First-principles data

Within HSE06 + SOC, electrons in CdGaSbS (#160) is found to have a thermoelectric power at 900 K and a carrier density of 1e+18 cm⁻³ of -370 μV K⁻¹, a thermoelectric power at 900 K and a carrier density of 1e+19 cm⁻³ of -212 μV K⁻¹ and a thermoelectric power at 900 K and a carrier density of 1e+20 cm⁻³ of -83 μV K⁻¹.